At the DFT-r2SCAN level, HgTl6 (R-3) shows a net moment of 0.00 μB per atom. At the DFT-r2SCAN level, SrMnN2 (Cmce) shows a net moment of 0.00 μB per atom. According to r²SCAN+U, Na5GdMo4O16 (I41/a) (remark: the magnetic order is undecided) has a net moment of 0.27 μB per atom. According to DFT-HSE06, LaAcAl2O6 (P4/mmm) has a net moment of 0.00 μB per atom. According to DFT-r2SCAN, MgPuS2 (P-3m1) has a net moment of 0.50 μB per atom. At the DFT-r2SCAN level, NaMg3(CO3)4 (R32) shows a net moment of 0.05 μB per atom. At the r²SCAN+U level, Sr2Ca2Mn3FeO12 (Pm) shows a net moment of 0.35 μB per atom. At the r²SCAN+U level, GaV2O5 (C2/c) shows a net moment of 0.00 μB per atom. At the DFT-PBEsol level, CaLaAlSi (Amm2) shows a net moment of 0.00 μB per atom. At the DFT-r2SCAN level, Y3Ni2IrAl3 (P-62m) shows a net moment of 0.00 μB per atom. At the DFT-HSE06 level, RbZn4P3 (R-3m) shows a net moment of 0.00 μB per atom. According to DFT-r2SCAN, LaIrIn2 (Cmcm) has a net moment of 0.00 μB per atom.